[r2SCAN meta-GGA] Ni₄Ta₂W₃ (I4mm, no. 107): average formation energy E_f for a vacancy set = 2.55 eV
[r2SCAN meta-GGA] Co₇Dy₃Mn₂ (R3̄m, no. 166): average formation energy E_f for a vacancy set = 1.70 eV